| formula | symmetry | system | method | net spin moment [μB/atom] |
|---|---|---|---|---|
| FeCo2PtN | P4/mmm | -2% biaxial strain in the (001) plane | TPSS | 0.52 |
| SrCaTeSe | Pnma, No. 62 | - | r2SCAN+rVV10 | 0.00 |